Simulation summary

YPtSn₄ (#63) by r2SCAN meta-GGA -> Drude plasma frequency 4.51 eV, √⟨v_F²⟩ 6.65 ×10⁵ m/s, ρ0 × λ 17.0 ×10⁻¹⁶ Ω m², lowest Drude plasma frequency 2.11 eV, ħω_p (max) 5.51 eV, ρλ along the most favorable axis 11.8 ×10⁻¹⁶ Ω m²
Zr₄AlSn (#97) by r2SCAN meta-GGA -> Drude plasma frequency 2.99 eV, √⟨v_F²⟩ 3.11 ×10⁵ m/s, ρ0 × λ 18.3 ×10⁻¹⁶ Ω m², lowest Drude plasma frequency 2.95 eV, ħω_p (max) 3.06 eV, ρλ along the most favorable axis 18.2 ×10⁻¹⁶ Ω m²